Simulation summary

Q: What does BLYP give for Ir7In (Fm-3m)?
A: The volume of the unit cell (32 atoms) is 507.7 Å³.

Task: estimate the PET-OMat-S (machine-learned potential) result for Cs2LiInCl6 (P-3m1).
Answer: volume of the unit cell (Z = 1) 309.5 Å³

Task: estimate the PBEsol result for Ca2Ru2N3 (C2/m).
Answer: volume of the unit cell 196.8 Å³ and number of formula units Z 2

Q: What does PBEsol give for ordered Ga0.75Al0.25N (P-43m)?
A: The volume of the unit cell (8 atoms) is 89.09 Å³.

Task: estimate the PBEsol result for Ru7Ni (Pmmm).
Answer: volume of the unit cell 104.4 Å³, number of formula units Z 1 and volume per atom 13.05 Å³

Q: What does PBEsol give for Ba2TiMnO6 (Fm-3m) (remark: not the ground state)?
A: The volume of the unit cell is 480.2 Å³, the number of atoms in the cell is 40 and the volume per atom is 12.00 Å³.

Q: What does r2SCAN give for Sc2NiIn8 (P4/mmm)?
A: The volume of the unit cell (11 atoms) is 238.5 Å³ and the volume per atom is 21.68 Å³.

Task: estimate the vdW-DF-cx result for TiAl3-type Pd3In (I4/mmm).
Answer: volume of the unit cell 126.0 Å³ and number of atoms in the cell 8

Task: estimate the r2SCAN result for Y5Ir2 (C2/c).
Answer: volume of the unit cell 739.1 Å³, number of formula units Z 4 and volume per atom 26.40 Å³

Task: estimate the HSE06 result for YLuCo2C2 (Fmmm) (remark: doubtful).
Answer: volume of the unit cell (48 atoms) 733.8 Å³

Q: What does PBE give for Li2In2GeSe6 (Cc)?
A: The volume of the unit cell (Z = 4) is 1199 Å³.

Q: What does PBEsol give for GdYCuO4 (Cmcm)?
A: The volume of the unit cell is 344.0 Å³ and the number of atoms in the cell is 28.